Computed values

Nb2 P4 Si4 Ta1 W1 (space group I4mm)
functional: PET-MAD-S 1.6 (machine-learned potential)
conventional cell volume (24 atoms): 357.6 Å³
volume per atom: 14.90 Å³

Ta2O5 (space group C2)
functional: r2SCAN+rVV10
unit-cell volume: 152.6 Å³
number of atoms in the cell: 14

Ir4 Pt1 Rh5 (space group P4/mmm)
functional: r2SCAN meta-GGA
unit cell volume: 140.6 Å³
number of atoms in the cell: 10

MgCdZn4O6 (space group P3m1)
functional: r2SCAN meta-GGA
cell volume V (12 atoms): 150.4 Å³

Cd3ZnSe2Te2 (space group P3m1)
functional: PET-OMat-S (machine-learned potential)
cell volume V: 251.0 Å³
number of formula units Z: 1

O6 Pb1 Ti2 (space group C2/m)
functional: HSE06 hybrid DFT
unit cell volume: 214.2 Å³
number of atoms in the cell: 18

As1 B2 Nb1 Ta2 (space group Amm2)
functional: PET-OMAD-S (machine-learned potential)
conventional cell volume (Z = 2): 169.1 Å³

cubic PbZrO₃
functional: DFT (PBE)
unit cell volume (5 atoms): 73.55 Å³
volume per atom: 14.71 Å³

Cd1 Mg1 Pb2 Se6 Sn2 (space group C2)
functional: HSE06 hybrid DFT
unit cell volume: 631.2 Å³
number of formula units Z: 2

C1 Hf1 N2 Zr2 (space group C2/c)
functional: PET-OMAD-S (machine-learned potential)
volume of the unit cell: 286.8 Å³
number of atoms in the cell: 24
volume per atom: 11.95 Å³

Cl (space group C2/m)
functional: HSE06+D3(BJ)
volume of the conventional unit cell (4 atoms): 119.2 Å³

As2 K2 Pd1 (space group Cmcm)
functional: HSEsol
cell volume (Z = 4): 583.0 Å³
volume per atom: 29.15 Å³

Mg6 S1 Se5 (space group C2/m)
functional: DFT-LDA
volume of the unit cell: 460.5 Å³
number of atoms in the cell: 24
volume per atom: 19.19 Å³

Cs2 Pb1 Po1 Se1 (space group P2₁/m)
functional: r2SCAN+rVV10
unit cell volume: 491.7 Å³
number of formula units Z: 2
volume per atom: 49.17 Å³

Al2 Ge1 O6 Zn1 (space group R3)
functional: BLYP
cell volume (hexagonal axes): 291.6 Å³
number of atoms in the cell: 30

Ge1 Hf2 Te3 (space group P-3m1)
functional: DFT (PBEsol)
unit cell volume: 145.8 Å³
number of atoms in the cell: 6

Al1 Au2 Ba1 Ga1 (space group I-4m2)
functional: HSE12
unit-cell volume (Z = 2): 234.1 Å³

Ba2 S4 Si1 (space group P2₁/m)
functional: HSE06 hybrid DFT
unit cell volume (Z = 2): 384.4 Å³

Al3 Nb1 Ru4 (space group P4/mmm)
functional: DFT (PBEsol)
cell volume V: 110.1 Å³
number of atoms in the cell: 8

Ga1 In1 S2 (space group P-6m2)
functional: PBE+D3(BJ)
unit cell volume: 190.1 Å³
number of formula units Z: 2

Bi4 Rh3 (space group C2/m)
functional: r2SCAN meta-GGA
volume of the unit cell: 325.4 Å³
number of atoms in the cell: 14

As1 Hf2 P5 Y4 (space group C2/m)
functional: r2SCAN meta-GGA
unit cell volume: 507.6 Å³
number of formula units Z: 2
volume per atom: 21.15 Å³

Al2 Ta1 (space group I4₁/amd)
functional: r2SCAN meta-GGA
unit cell volume: 382.3 Å³
number of formula units Z: 8
volume per atom: 15.93 Å³

La3Sc3P2As3Sb (space group Cm)
functional: HSE06 hybrid DFT
unit cell volume: 610.5 Å³
number of atoms in the cell: 24
volume per atom: 25.44 Å³

Bi2 Ge1 Sb2 Te7 (space group P3m1)
functional: DFT-LDA
cell volume: 372.4 Å³
number of atoms in the cell: 12

Nb1 O12 Ti5 (space group C2/m)
functional: r2SCAN+U
unit cell volume (Z = 2): 385.9 Å³

Al4 Rh1 (space group R-3m)
functional: SevenNet-l3i5 (machine-learned potential)
unit cell volume (hexagonal axes, Z = 3): 238.8 Å³

O2 Si1 (space group C2)
functional: PET-OMat-S+D3(BJ) (machine-learned potential)
unit cell volume: 412.3 Å³
number of formula units Z: 8

Ca1 Pt1 Si3 (space group Cmmm)
functional: DFT (PBEsol)
volume of the unit cell: 362.6 Å³
number of formula units Z: 4

C12H4F4Cl2O2 (space group P-1)
functional: rVV10
unit cell volume: 294.9 Å³
number of atoms in the cell: 24

In2 Nb2 Pb13 S3 (space group P-6m2)
functional: r2SCAN meta-GGA
volume of the unit cell: 545.0 Å³
number of formula units Z: 1

Cd4 Pb1 Se5 (space group Imm2)
functional: DFT (PBEsol)
unit-cell volume: 599.6 Å³
number of atoms in the cell: 20